1. tetragonal In3AgSb2Te2 in P-4m2: r2SCAN+rVV10 total magnetic moment per formula unit 0.00 μB
2. GdCuAl4Ge2 in R-3m: DFT-PBEsol (remark: another spin order may be lower) total spin moment 7.02 μB per formula unit
3. hexagonal Ir3OsSr2 in P63/mmc: DFT-r2SCAN (remark: the magnetic order is undecided) net moment m per formula unit 0.00 μB
4. Ba4SiN4 in P-43n: r2SCAN+rVV10 magnetic moment 0.00 μB/formula unit
5. Cr2InSi in P-1: DFT-r2SCAN total magnetic moment per formula unit 0.00 μB
6. cubic Cu3Ti in Pm-3m: optB88-vdW net magnetic moment 1.36 μB per formula unit
7. tetragonal dimanganese boride in I4/mcm: SCAN (remark: in its own antiferromagnetic order) net moment per formula unit 0.00 μB
8. tetragonal ZrGeO4 (zirconium germanate) in I41/amd: DFT-r2SCAN magnetic moment per formula unit 0.00 μB
9. VCo in Pm-3m: r2SCAN+rVV10 magnetic moment 2.0 μB/formula unit
10. hexagonal Sn3Ir2RhGd3 in P-62m: DFT-r2SCAN magnetic moment 0.00 μB per formula unit
11. cubic ScGd3O in Pm-3m: DFT-r2SCAN net moment per formula unit 0.00 μB
12. Mn3Co3Zn in R-3: DFT-r2SCAN total magnetic moment per formula unit 13.4 μB
13. rhombohedral Y2GeTe4 in R-3m: r2SCAN+rVV10 total spin moment per formula unit 0.00 μB
14. monoclinic Ni5Pd4PtFe2 in Pm: LDA (VWN) (remark: another spin order may be lower) magnetic moment 10.59 μB per formula unit
15. Ac2CrAlO6 in P4/mmm: DFT-PBEsol (remark: not the ground state) total magnetic moment 3.0 μB per formula unit
16. ScRhIrSi2 in P4/nmm: DFT-r2SCAN total spin moment per formula unit 0.00 μB
17. trigonal Co2IrLu3 in P-3m1: GAM (remark: another spin order may be lower) total spin moment 0.57 μB per formula unit
18. cubic InCdPdCe in F-43m: DFT-PBE net magnetic moment 0.00 μB per formula unit
19. V2WFe4Ga in Pmmm: vdW-DF-cx (remark: doubtful; another spin order may be lower) total spin moment per formula unit 2.43 μB
20. tetragonal Fe2Cu4K2S5 in I4/mmm: DFT-PBEsol total magnetic moment per formula unit 0.00 μB
21. tetragonal CdPd6CaC in P4mm: DFT-r2SCAN magnetic moment 0.00 μB/formula unit
22. monoclinic Si5As3H in P21/m: r2SCAN+rVV10 total spin moment 0.00 μB per formula unit
23. tetragonal CoSb2O6 (cobalt antimonate) in P42/mnm: vdW-DF3-opt2 (remark: in its own antiferromagnetic order) net moment per formula unit 0.00 μB
24. rhombohedral arsenic tritelluride: rev-vdW-DF2 magnetic moment per formula unit 0.00 μB